Calculations on Al2Cr2FeMn [P4mm] with DFT (r2SCAN) yield a partial DOS of Cr 3d states at EF per eV and Cr atom of 0.47, a partial DOS of Mn 3d states at EF per eV and Mn atom of 0.37, a partial DOS of Fe 3d states at EF per eV and Fe atom of 0.76 and a partial DOS of Al 3p states at EF per eV and Al atom of 0.11.
Calculations on Co2GaGe2 [C2/c] with DFT (r2SCAN) yield a partial DOS of Co 3d states at EF per eV and Co atom of 0.53, a partial DOS of Ga 4s states at EF per eV and Ga atom of 0.024, a partial DOS of Ga 4p states at EF per eV and Ga atom of 0.086, a partial DOS of Ge 4s states at EF per eV and Ge atom of 0.017 and a partial DOS of Ge 4p states at EF per eV and Ge atom of 0.093.
Calculations on Y2Pt3AgAl4 [P-4m2] with DFT (r2SCAN) yield a partial DOS of Y 4d states at EF per eV and Y atom of 0.99, a partial DOS of Pt 5d states at EF per eV and Pt atom of 0.28, a partial DOS of Ag 4d states at EF per eV and Ag atom of 0.091 and a partial DOS of Al 3p states at EF per eV and Al atom of 0.53.
With DFT (r2SCAN), we obtain for NiPd14Sb [Amm2] a partial DOS of Ni 3d states at EF per eV and Ni atom of 0.95, a partial DOS of Pd 4d states at EF per eV and Pd atom of 1.07, a partial DOS of Sb 5s states at EF per eV and Sb atom of 0.090 and a partial DOS of Sb 5p states at EF per eV and Sb atom of 0.24.
With DFT (r2SCAN), we obtain for AuGaSn [F-43m] a partial DOS of Au 5d states at EF per eV and Au atom of 0.093, a partial DOS of Ga 4s states at EF per eV and Ga atom of 0.12, a partial DOS of Ga 4p states at EF per eV and Ga atom of 0.24, a partial DOS of Sn 5s states at EF per eV and Sn atom of 0.080 and a partial DOS of Sn 5p states at EF per eV and Sn atom of 0.31.
Calculations on Ag3NiSc4 [P4/mmm] with DFT (r2SCAN) yield a partial DOS of Sc 3d states at EF per eV and Sc atom of 0.85, a partial DOS of Ni 3d states at EF per eV and Ni atom of 0.49 and a partial DOS of Ag 4d states at EF per eV and Ag atom of 0.070.
With DFT (r2SCAN), we obtain for As4NiPd3TiZr2 [Pm] a partial DOS of Zr 4d states at EF per eV and Zr atom of 0.19, a partial DOS of Ti 3d states at EF per eV and Ti atom of 0.41, a partial DOS of Ni 3d states at EF per eV and Ni atom of 0.17, a partial DOS of Pd 4d states at EF per eV and Pd atom of 0.062, a partial DOS of As 4s states at EF per eV and As atom of 0.003 and a partial DOS of As 4p states at EF per eV and As atom of 0.068.
Calculations on Al17Mo4 [C2/c] with DFT (r2SCAN) yield a partial DOS of Mo 4d states at EF per eV and Mo atom of 0.69 and a partial DOS of Al 3p states at EF per eV and Al atom of 0.10.